| Crystal | System | Theory | Remark | Result |
|---|---|---|---|---|
| VNi3 (101) on KSmS2 (10-14) | - | r2SCAN+rVV10 with HSE06 band edges | this method failed a lab check: a barrier's change between two metals on one substrate; 4f levels left out | electron injection barrier 0.89 eV; hole injection barrier 2.20 eV |
| LaGa2 (10-12) on LiH (100) | - | r2SCAN+rVV10 with HSE06 band edges | this method failed a lab check: a barrier's change between two metals on one substrate | electron injection barrier 0.913 eV; hole injection barrier 3.05 eV |
| Rh2P (110) on Cu3NbS4 (110) | - | r2SCAN+rVV10 with HSE06 band edges | this method failed a lab check: a barrier's change between two metals on one substrate | electron injection barrier 1.46 eV; hole injection barrier 1.12 eV |
| Cu (111) on CaCd2P2 (0001) | - | r2SCAN+rVV10 with HSE06 band edges | this method failed a lab check: a barrier's change between two metals on one substrate | electron injection barrier 0.874 eV; hole injection barrier 0.745 eV |
| Ni3Si on Si(111), with segregated B | - | r2SCAN with HSE06 band edges | this method failed its lab check | electron injection barrier 0.68 eV; hole injection barrier 0.44 eV |
| LaH2 (110) on LaSeF (10-10) | - | r2SCAN+rVV10 with HSE06 band edges | this method failed a lab check: a barrier's change between two metals on one substrate | electron injection barrier -0.19 eV; hole injection barrier 2.64 eV |
| carbon replacing silicon at the interface between Ti5Si3(0001) and Si(111) | impurity sheet density 1.95×10¹⁴ cm⁻² | DFT-r2SCAN | another sort of site lies lower; a lone dopant may differ; an idealized interface; this method failed its lab check | electron barrier height 0.43 eV; barrier height for hole injection from the contact 0.35 eV |
| Tc (10-10) on Y2SiO5 (20-1) | - | r2SCAN+rVV10 with HSE06 band edges | this method failed a lab check: a barrier's change between two metals on one substrate | electron injection barrier 2.09 eV; hole injection barrier 4.47 eV |
| SnS monolayer/Tl (0001) interface | - | r2SCAN+rVV10 with HSE06 band edges | this method failed a lab check: a barrier's change between two contacts, against spectra | electron injection barrier 0.635 eV; hole injection barrier 1.503 eV |
| SnS monolayer/TiSe2 interface | - | r2SCAN+rVV10 with HSE06 band edges | this method failed a lab check: a barrier's change between two contacts, against spectra | electron injection barrier 1.855 eV; hole injection barrier 0.283 eV |
| Nb (110)–BaO (110) interface | - | r2SCAN+rVV10 with HSE06 band edges | - | electron injection barrier 0.00 eV |
| NbRu (101) on RbLaSe2 (10-14) | - | r2SCAN+rVV10 with HSE06 band edges | this method failed a lab check: a barrier's change between two metals on one substrate | electron injection barrier 0.81 eV; hole injection barrier 2.06 eV |